First-principles data

With r²SCAN, we obtain for the (10-11) ScTiFe3Si surface (P63mc) an E_surf of 2.4 J/m^2.

Calculations on Se4S (P3221) with r²SCAN yield a magnetic moment per atom of 0.0 Bohr magnetons per atom.

With DD-RSH-CAM, we obtain for a H interstitial defect (H_i) in delafossite CuRhO2 (remark: further charges may be stable) a (+1/0) charge transition level above the VBM of 0.68 eV and a donor ionization energy (+1/0) of 1.91 eV.

Calculations on Mg4ZnSn3 (P4/mmm) with r²SCAN yield a C_abs/V of a small sphere in water (400–700 nm) of 9.1 μm²/μm³ and a C_abs/V of a small sphere in water (700–1350 nm) of 1.4 μm²/μm³.

Calculations on positive charge carriers (holes) in CaRh2O4 (Fd-3m) with r2SCAN+SOC (remark: The undoped crystal's own electrons and holes change the coefficient by 10 μV/K or more up to 10¹⁸ per cm³ at 900 K, and the second set's often at heavier doping and lower temperature too. Those values hang on the gap, and on giving electrons and holes the same relaxation time. r2SCAN usually makes a gap too narrow. HSE06 gives these bands a gap of 3.12 eV) yield a thermoelectric power (TEP) at 300 K with doping of 1e+18 per cubic centimetre of 733 uV/K, a thermoelectric power (TEP) at 300 K with doping of 1e+19 per cubic centimetre of 535 uV/K, a thermoelectric power (TEP) at 300 K with doping of 1e+20 per cubic centimetre of 338 uV/K and a thermoelectric power (TEP) at 300 K with doping of 1e+21 per cubic centimetre of 151 uV/K.

With r²SCAN, we obtain for Sc2RuAl3 (R-3m) a volume of 17 Å^3/atom.

With r²SCAN, we obtain for NiHfON (P21/m) a magnitude of CQ(Hf) of 685 MHz, a highest pure quadrupole resonance frequency of hafnium of 144 MHz, an oxygen electric field gradient (Vzz) of 4.72 ×10²¹ V/m², an EFG asymmetry parameter η at the O site of 0.21, a magnitude of CQ(O) of 2.92 MHz and a highest pure quadrupole resonance frequency of oxygen of 0.869 MHz.

With r2SCAN+U, we obtain for KMnScF6 (P-31c) an effective density of states at the valence band edge at 300 K of 2.2e+21 cm⁻³ and an E(VB) − E(VB−1) in the spin channel of the valence-band maximum of 0.00 eV.

Calculations on cesium arsenate (Cs3AsO4) (Pnma) with r²SCAN yield a compression modulus of 31 GPa.

With r²SCAN, we obtain for Cd substituting for Al (next to 5 Al, 8 Cu and 1 Zr) in ZrCu7Al5 (Cm) (1 in 10) a lattice parameter along the a axis of 9.862 Å, a lattice parameter b of 8.541 Å, a c-axis lattice parameter of 4.885 Å, an average of the 14 shortest interatomic distances from the doping site of 2.832 Å and an atomic volume change ΔΩ/Ω0 of 1.451 %.

With r²SCAN, we obtain for YPt2B (P6222) (remark: without LO-TO splitting) a top zone-centre optical mode of 675 cm⁻¹.

Calculations on La2MoO6 (C2/c) (temperature: 300) with Boltzmann equation in PET-MAD, on a structure that the potential relaxed and DFT didn't yield an off-diagonal fraction κOD/κL at 300 K (phonon Boltzmann transport, MLFF) of 38.66 %, a 4ph share of the total scattering rate of heat-carrying phonons at 300 K (phonon BTE with an ML potential) of 11.4 %, a Λ50 at 300 K (phonon BTE, MLIP) of 7.9 nm, a MLIP lattice thermal conductivity in the a direction at 300 K from the phonon BTE of 1.28 W/m-K, a κ_lat along the b axis at 300 K from the phonon Boltzmann equation with a machine-learned potential of 1.29 W/m-K and a c-axis lattice thermal conductivity at 300 K from the Boltzmann transport equation with a machine-learned potential of 1.50 W/m-K.

Calculations on Ca4GaNbO8 (P21/c) with r2SCAN+SOC yield a valence-band spin splitting of 0.00 meV, a spin-splitting parameter α of the valence band of 0.00 eV Å, a conduction-band spin splitting of 0.00 meV and a CB spin-splitting coefficient α of 0.00 eV Å.

With r2SCAN+DMFT at 600 K with a fixed double counting, we obtain for MgMn6Sn6 (P6/mmm) (double counting: fixed, kelvin: 600) a share of the density of states projected onto magnetic ions at the poorer gap edge in dynamical mean-field theory (0 if there is no gap or a wide band sets it) of 0.00 %.

Calculations on Pd5Co (P4/mmm) with PET-OMat-S (machine-learned potential) (remark: not the ground state) yield an arithmetic mean of the Voigt and Reuss shear moduli of 57.14 GPa, a Young's modulus (Voigt–Reuss–Hill average) of 152.7 GPa, a C11 of 262.2 GPa, a C12 of 79.90 GPa, a C13 of 130.1 GPa and a C33 of 197.5 GPa.

With mBEEF, we obtain for LaCu2Ga (P63/mmc) a volume of 19 Å^3/atom.

Calculations on Sm2SbO2 (I4/mmm) with GGA-PBEsol yield a ΔHf of -2.5 eV per atom.

Calculations on an orthorhombic TaVO5(010)/rhombohedral InSe(0001) stack with r2SCAN+rVV10 yield an interfacial work of separation of 0.182 J/m^2, a shortest distance across the interface of 3.10 Å and an interface dipole potential step ΔV of 0.513 eV.

Calculations on WTa2S2Se4 (Cm) with LDA (remark: doubtful: it includes the strain energy of another functional's geometry) yield a ΔHf of -0.9 eV per atom.

With r²SCAN, we obtain for TlTi5Se8 (C2/m) a theoretical density of 5.86 g/cm^3.

Calculations on a neutral Ga vacancy (next to 4 P) in Ga4NP2As (Pmm2) (32-atom cell) with r²SCAN yield an average outward relaxation of the first-neighbor shell around the defect of -0.214 Å and a maximum atomic displacement in the host lattice of 0.272 Å.

Calculations on Cs2SiB4S9 (C2) with r2SCAN+rVV10 yield an E above hull of 0.0 meV atom⁻¹, an atomization energy per atom of 4.56 eV per atom and a theoretical density of 2.66 g/cm^3.

With WC, we obtain for a Ge atom occupying a Te lattice site (Ge_Te) in beta-tellurium trioxide (1 out of 8) a total spin moment per cell of 2 μB and a maximum local spin moment of 0.212 μB.

Calculations on Mo3Rh2Pt (P-6m2) (lattice fixed to that of Mo3Rh2Ni) with LDA yield a theoretical energy band gap of 0.0 eV.

Calculations on BaPd3Ga (Cm) with r²SCAN yield a mean atoms-in-molecules (AIM) basin volume for Ba of 24.4 Å^3, a mean atoms-in-molecules (AIM) basin volume for Pd of 21.1 Å^3 and a mean atoms-in-molecules (AIM) basin volume for Ga of 15.0 Å^3.

With r²SCAN, we obtain for LiTbSe2 (R-3m) a shear modulus of 27 GPa and a modulus of elasticity in tension of 66 GPa.

With r2SCAN+U, we obtain for thallium nickelate (TlNiO3) (Pnma) an intraband plasma frequency of 2.14 eV, a root-mean-square Fermi velocity of 3.70 ×10⁵ m/s, a product of resistivity and mean free path of 41.7 ×10⁻¹⁶ Ω m², a minimum plasma energy ħω_p of 2.09 eV, a highest plasma frequency ωp in any direction of 2.20 eV and a resistivity scaling figure of merit ρλ for the best axis of 40.4 ×10⁻¹⁶ Ω m².

Calculations on beta-lanthanum scandium borate (T/K = 300) with r²SCAN yield a cubic anharmonic force as a percentage of the harmonic force at classical thermal displacements of 13, a four-phonon percentage of the total scattering rate of heat-carrying phonons of 26 and a Wigner coherence term as a percentage of total κL of 22.

Calculations on C12H8Cu2N4S3 (P2/c) with r2SCAN+rVV10 yield a hole effective mass along the b axis of 2.1 m_e and a hole eff. mass (2° from a) of 11 m_e.

With r²SCAN, we obtain for Ag2AlGaSSe3 (P1) a lowest Γ-point phonon frequency excluding acoustic modes (imaginary reported as negative) of 25.02 cm⁻¹.

With r²SCAN, we obtain for HfTi6Sn (Amm2) a volume of 18 Å^3/atom.

With r²SCAN, we obtain for YPtAs (P63/mmc) a resistivity temperature coefficient α at 300 K of 0.35 % per K, an electrical resistivity at 77 K of 8.7 μΩ·cm, a 8 nm wire resistivity at 300 K along the best of three axes of 53 μΩ·cm, a current-weighted average electron MFP ⟨ℓ⟩ at 300 K of 8.4 nm, a Drude relaxation time at 300 K of 12 fs and an electronic thermal conductivity from the Wiedemann–Franz law at 300 K of 17 W/m-K.